Computed values

compound & symmetry & theory & remark & ratio of the lattice thermal conductivity in HSE06 at 300 K in the best direction to that in the worst & lattice thermal conductivity in HSE06 at 300 K in the worst direction [W/(m K)] & mean lattice thermal conductivity at 300 K by the Boltzmann equation in HSE06 [W/(m K)] \\
\hline
MgSnVO$_{3}$F$_{3}$ & Pca2$_{1}$, No. 29 & Boltzmann equation in the hybrid HSE06 & without scattering by spins & 2.1 & 4.81 & 7.72 \\